With PBE, we obtain for K2VMo5S6 in Pm, No. 6 a unit cell volume (Z = 1) of 307.9 Å³. Calculations on Cu6Ge in R-3m, No. 166 with r2SCAN yield a unit-cell volume (hexagonal axes, Z = 3) of 251.9 Å³. Calculations on Ba2MgTeO6 in Fm-3m, No. 225 with HSE06 yield a cell volume (40 atoms) of 536.0 Å³. With PBEsol, we obtain for GeSnSiN4 in Pm, No. 6 a unit cell volume of 181.8 Å³ and a number of formula units Z of 2. With r2SCAN, we obtain for Ca4MnCu5Ni2As8 in I-42m a cell volume of 699.7 Å³ and a number of formula units Z of 2. Calculations on Na2Mg5Al18O32F2 in R3m, No. 160 with r2SCAN yield a unit-cell volume (hexagonal axes, 177 atoms) of 1862 Å³. With PBEsol, we obtain for Zr3In2Al in P4/mmm, No. 123 a unit cell volume (Z = 1) of 122.5 Å³. With r2SCAN, we obtain for D022 CrNi3 a volume of the conventional unit cell (8 atoms) of 87.36 Å³.